| Compound | Symmetry | System | Theory | Remark | Barrier to splitting gaseous H2O in r2SCAN [eV] |
|---|---|---|---|---|---|
| Zr4TaAl3 | I4/mcm | (411) surface | r2SCAN meta-GGA | on (411), with the saddle 0.86 eV below the gas | 0.00 |